DFT results

a learned potential (on structures that it relaxed and DFT didn't) predicts that Sm9Fe8Ge12O48 (space group C2) (ion: Cu, by: interstitial, directions: 1) has a MLIP migration barrier of interstitial Cu along the lowest-energy path of 2.35 eV.